## tetragonal N$_3$SnSr$_2$Y in P$\bar{4}$m2, No. 115
r²SCAN results
net magnetic moment per formula unit: 0.00 μB